Computed values

Sr3Ni2O5 (Immm), double counting: following, kelvin: 600 by PBEsol+DMFT at 600 K → relative spectral weight of the magnetic ions at the poorer edge of that gap 49 %
Mn2VSe3 (R3m), double counting: following, kelvin: 600 by PBEsol+DMFT at 600 K → relative spectral weight of the magnetic ions at the poorer edge of that gap 39 %
monoclinic BiMnO3 (C2/c), double counting: following, kelvin: 600 by PBEsol+DMFT at 600 K → relative spectral weight of the magnetic ions at the poorer edge of that gap 65 %
FeO2 (I-42d), double counting: following, kelvin: 600 by PBEsol+DMFT at 600 K → relative spectral weight of the magnetic ions at the poorer edge of that gap 0.0 %
TiCl2 (P-3m1), double counting: following, kelvin: 600 by PBEsol+DMFT at 600 K → relative spectral weight of the magnetic ions at the poorer edge of that gap 92 %
La2NiRhO6 (P2_1/c), double counting: following, kelvin: 600 by PBEsol+DMFT at 600 K → relative spectral weight of the magnetic ions at the poorer edge of that gap 63 %